First-principles data

formula; symmetry; functional; result; observed
MgZrO3; R3c; r2SCAN meta-GGA; "ordinary refractive index 2.017; index of refraction for c-polarized light 1.978"; -
hexagonal zinc(II) sulfide; P63mc; r2SCAN meta-GGA; "ordinary refractive index 2.329; index of refraction for c-polarized light 2.331"; "ZnS (hexagonal, P63mc): refractive index = 2.36 (at 633 nm, along c); ZnS (wurtzite, P63mc): refractive index = 2.25 (at 5000 nm, in the basal plane)"
orthorhombic ordered ZnTe0.8S0.2; Imm2; r2SCAN and r2SCAN+rVV10; "refractive index for light polarized along the a axis 2.735; refractive index for polarisation parallel to the b-axis 2.742; index of refraction for c-polarized light 2.726"; -
Cu3NbTe2S2; Cmm2; r2SCAN meta-GGA; "refractive index for light polarized along the a axis 2.908; refractive index for polarisation parallel to the b-axis 2.702; index of refraction for c-polarized light 2.692"; -